Computed values

- CdGaFe6 (P4/mmm): HSE (remark: doubtful: it relaxed to a cell whose proportions differ from the given one's by over 8%; another spin order may be lower) total spin moment 17.65 μB per formula unit
- Co2MnVTa2 (C2/m): rVV10 (remark: another spin order may be lower) magnetic moment 1.30 μB/formula unit
- Np3NiO10 (P-1): r²SCAN magnetic moment per formula unit 0.00 μB
- anti-Ruddlesden-Popper Ca4Sb2O (I4/mmm): r2SCAN+rVV10 net moment 0.00 μB/formula unit
- ZnMg2SeS2 (Cmc2_1): r²SCAN net magnetisation per formula unit 0.00 Bohr magnetons
- SnCu4Te4 (R3m): r2SCAN+rVV10 net moment per formula unit 0.00 μB
- Bi3InS6 (R3m): optB86b-vdW net magnetic moment 0.00 μB per formula unit
- Al3CdSb5 (Pna2_1): r2SCAN+rVV10 net moment per formula unit 0.00 μB
- Cu2LaNaP2 (P-3m1): r²SCAN total magnetic moment per formula unit 0.00 μB
- IrCo2O4 (Pbca): r2SCAN+U magnetic moment 0.00 μB per formula unit
- FeCo3Al2 (P4/mmm): r²SCAN net magnetic moment 5.24 μB/formula unit
- ScTi2B2N2 (P-6m2): r²SCAN (remark: the magnetic order is undecided) net magnetic moment 0.40 μB per formula unit
- Sn2CoSr (Cmcm): r²SCAN net magnetic moment 0.00 μB/formula unit
- Co2ThGe2 (I4/mmm): r²SCAN net magnetisation per formula unit 1.77 Bohr magnetons
- Co2Eu2I (P6_3/mmc): r²SCAN (remark: the magnetic order is undecided) net magnetic moment 11.63 μB/formula unit
- BaCu2S2 (I4/mmm): r²SCAN net moment 0.00 μB/formula unit